1. rhombohedral BiCu$_{31}$O$_{48}$ [R3]: r²SCAN+U volume of the conventional unit cell (hexagonal axes, Z = 3) 2304 Å³
2. CrFe2Al [Fm-3m]: GGA-PBEsol unit cell volume (16 atoms) 175.3 Å³
3. tetragonal Li$_{4}$ZnTi$_{8}$V$_{4}$N$_{17}$ [I4/m]: r2SCAN meta-GGA unit-cell volume 614.0 Å³, number of formula units Z 2
4. trigonal Pt$_{8}$Ag [P$\bar{3}$1m]: EAM (force field) unit cell volume (Z = 1) 135.4 Å³